Calculated properties

We ran r2SCAN+rVV10 on a two-dimensional structure of MoSeTe in Cm, No. 8 (1 monolayer) (remark: doubtful: it includes the strain energy of another functional's geometry) and found that its cleavage energy is 0.26 J/m2.
We ran SevenNet-0+D3(BJ) (machine-learned potential) on a sheet of WSeS in C2/m (4 layers) and found that its cleavage energy is 0.52 J/m2.
We ran PBE+D3(BJ) on a two-dimensional structure of Bi3SbSe3Te3 in Pm, No. 6 (thickness of 2 layers) and found that its cleavage energy is 0.41 J/m2.
When a sheet of ZrTi2SnTe8 in P2/m (3 layers) is calculated with PBE+D3(BJ), the cleavage energy is 0.56 J/m2.
We ran PET-OMAD-S+D3(BJ) (machine-learned potential) on a two-dimensional structure of SbAsI6 in R3, No. 146 (1 monolayer) and found that its cleavage energy is 0.37 J/m2.
We ran PBE+D3(BJ) on a two-dimensional structure of ordered In0.5Ga0.5Se0.5Te0.5 in R3m, No. 160 (thickness of 3 layers) and found that its cleavage energy is 0.32 J/m2.
We ran PET-MAD-S 1.6+D3(BJ) (machine-learned potential) on a two-dimensional structure of Sb6SSe4Te4 in Cm, No. 8 (1 monolayer) and found that its cleavage energy is 0.35 J/m2.
We ran LDA on a sheet of C in R-3m (3 layers) and found that its cleavage energy is 0.13 J/m2.
When a two-dimensional structure of In6Se5S in Cm, No. 8 (1 monolayer) is calculated with PBE+D3(BJ), the cleavage energy is 0.30 J/m2.
We ran PBE+D3(BJ) on a two-dimensional structure of ZrMo3Se3Te5 in Pm, No. 6 (thickness of 2 layers) and found that its cleavage energy is 0.63 J/m2.
We ran PBE+D3(BJ) on a two-dimensional structure of SnPtS4 in P2/m, No. 10 (thickness of 2 layers) and found that its cleavage energy is 0.44 J/m2.
When a two-dimensional structure of PtS2 in P-3m1, No. 164 (thickness of 2 layers) is calculated with PBE+D3(BJ), the cleavage energy is 0.61 J/m2.
We ran PBE+D3(BJ) on a two-dimensional structure of GeSSe in P3m1, No. 156 (thickness of 2 layers) and found that its cleavage energy is 0.38 J/m2.
When a two-dimensional structure of α-GaGeTe (thickness of 2 layers) is calculated with LDA, the cleavage energy is 0.20 J/m2.
When a two-dimensional structure of monoclinic CrCl3 (1 monolayer) is calculated with rev-vdW-DF2, the cleavage energy is 0.21 J/m2.
When a two-dimensional structure of CdI2-type HfSe2 (thickness of 5 layers) is calculated with PET-OMAD-S+D3(BJ) (machine-learned potential), the cleavage energy is 0.75 J/m2.
When a two-dimensional structure of Ge2WCrTe6 in R3, No. 146 (thickness of 2 layers) is calculated with PBE+D3(BJ), the cleavage energy is 0.53 J/m2.
We ran rVV10 on a two-dimensional structure of BN in P-6m2, No. 187 (thickness of 2 layers) and found that its cleavage energy is 0.45 J/m2.
When a two-dimensional structure of 1T-SnSe2 (thickness of 3 layers) is calculated with PBE+D3, the cleavage energy is 0.33 J/m2.
When a two-dimensional structure of Sb2Se3 in Pnma, No. 62 (thickness of 2 layers) is calculated with PBE+D3(BJ), the cleavage energy is 0.56 J/m2.
When a two-dimensional structure of ScBiSb2Te6 in Cm, No. 8 (1 monolayer) is calculated with rVV10, the cleavage energy is 0.41 J/m2.
When a sheet of WMoS2Se2 in Cm (1 layer) is calculated with PBE+D3(BJ), the cleavage energy is 0.54 J/m2.
We ran PBE+D3 on a two-dimensional structure of monoclinic InSe (thickness of 4 layers) and found that its cleavage energy is 0.46 J/m2.
We ran rev-vdW-DF2 on a two-dimensional structure of PbV2O6 in C2/m, No. 12 (1 monolayer) and found that its cleavage energy is 0.71 J/m2.
When a sheet of PdSeO3 in P21/m (1 layer) is calculated with rev-vdW-DF2, the cleavage energy is 0.40 J/m2.
We ran PBE+D3(BJ) on a two-dimensional structure of TiSnS2Se2 in C2/m, No. 12 (1 monolayer) and found that its cleavage energy is 0.38 J/m2.
When a sheet of Fe2AsCl in P4mm (1 layer) is calculated with rev-vdW-DF2, the cleavage energy is 0.36 J/m2.
When a two-dimensional structure of BiSbS3 in R3m, No. 160 (thickness of 2 layers) is calculated with PBE+D3(BJ), the cleavage energy is 0.36 J/m2.
When a sheet of brucite H2MgO2 in P-3m1 (2 layers) is calculated with rVV10, the cleavage energy is 0.56 J/m2.
When a two-dimensional structure of ordered Hf0.25Zr0.5Ti0.25Se2 in P2/m, No. 10 (1 monolayer) is calculated with r2SCAN+D3(BJ), the cleavage energy is 0.36 J/m2.
When a two-dimensional structure of 2H-TaS2 in P6_3/mmc, No. 194 (thickness of 3 layers) is calculated with PBE+D3(BJ), the cleavage energy is 0.55 J/m2.
When a two-dimensional structure of Hf3S3Te2Se in P31m, No. 157 (thickness of 2 layers) is calculated with PBE+D3(BJ), the cleavage energy is 0.43 J/m2.